First-principles data

InCrSe3 (space group P2_1/m, no. 11)
functional: r²SCAN+rVV10
cell volume (Z = 2): 231.5 Å³

Sc2HfRh3 (space group P4/mmm, no. 123)
functional: DFT (r2SCAN)
cell volume V (Z = 1): 101.3 Å³

Ni2AuAl (space group P4/mmm)
functional: DFT-PBEsol
volume of the unit cell: 50.46 Å³
number of atoms in the cell: 4
volume per atom: 12.61 Å³

Ti3Te4 (space group P6_3/m, no. 176)
functional: r²SCAN+rVV10
unit cell volume: 371.0 Å³
number of formula units Z: 2

AgBi2SbO6 (space group P2_1/c, no. 14)
functional: r²SCAN+rVV10
cell volume V (Z = 4): 578.0 Å³

TbIn(PO4)2 (space group I-4m2, no. 119)
functional: DFT (r2SCAN)
unit cell volume (24 atoms): 278.2 Å³

marcasite LiO2 (space group Pnnm)
functional: DFT (r2SCAN)
volume of the conventional unit cell (Z = 2): 53.70 Å³

Li3Lu2ScPt3Pb3 (space group Imm2, no. 44)
functional: DFT-PBEsol
unit cell volume (Z = 2): 437.0 Å³